Computed values

formula & symmetry & system & theory & work function [eV] \\
\hline
orthorhombic Nb$_{3}$CrB$_{7}$ & No. 63 & (113) surface plane, B-terminated, with NbCrB$_{4}$ beneath & r2SCAN meta-GGA & 4.43 \\
orthorhombic Bi$_{3}$RhO$_{7}$ & No. 20 & (111) surface plane, O-terminated, with Bi and BiO beneath & r2SCAN meta-GGA & 4.71 \\
tetragonal FeRh$_{5}$Ga$_{4}$ & No. 123 & (110) surface plane, 8.4 Å film & r2SCAN meta-GGA & 4.88 \\
TcBe3 & Pm-3m & (111) surface & r2SCAN meta-GGA & 5.14 \\